Calculated properties

With PBE, we obtain for cubic Au$_{4}$Mg$_{3}$Y in Im-3m, No. 229 a cell volume V of 317.0 Å³ and a number of atoms in the cell of 16.
Calculations on orthorhombic antimony(III) telluride in Cmcm, No. 63 with r²SCAN+D4 yield a conventional cell volume (Z = 4) of 628.4 Å³ and a volume per atom of 31.42 Å³.